DFT results

r²SCAN run on La4TaN5 [I4] finished: volume of the conventional unit cell (Z = 2) = 336.6 Å³, volume per atom = 16.83 Å³
r²SCAN run on InMo3F12 [R-3] finished: cell volume V (hexagonal axes) = 682.6 Å³, number of atoms in the cell = 48
r²SCAN run on Ba1 Cu1 Sn2 [Cmcm] finished: volume of the unit cell = 437.9 Å³, number of formula units Z = 4
GGA-PBEsol run on Mg5 O7 Zn2 [R-3m] finished: unit cell volume (hexagonal axes, 42 atoms) = 397.0 Å³, volume per atom = 9.452 Å³
GGA-PBEsol run on Nb1 O4 Ta1 [Pmmm] finished: unit-cell volume = 140.1 Å³, number of formula units Z = 2, volume per atom = 11.67 Å³
HSE run on Ge1 La1 Li2 N3 [C2/m] finished: unit cell volume = 413.8 Å³, number of formula units Z = 4, volume per atom = 14.78 Å³
r2SCAN+U run on La1 N1 Ni2 O5 [P1] finished: unit cell volume = 902.2 Å³, number of formula units Z = 8
r²SCAN run on Al [Pm] finished: cell volume (77 atoms) = 1307 Å³
GGA-PBEsol run on Al1 Pb1 Rh4 Zr2 [R-3m] finished: conventional cell volume (hexagonal axes, Z = 3) = 395.9 Å³
rev-vdW-DF2 run on matlockite-type SrIF finished: volume of the conventional unit cell = 159.1 Å³, number of formula units Z = 2
r²SCAN run on Ga3 Ge7 Mo2 Tc3 [I4mm] finished: unit cell volume (30 atoms) = 439.2 Å³
GGA-PBEsol run on NaLiTa2Se6 [R32] finished: unit cell volume (hexagonal axes, 30 atoms) = 681.9 Å³, volume per atom = 22.73 Å³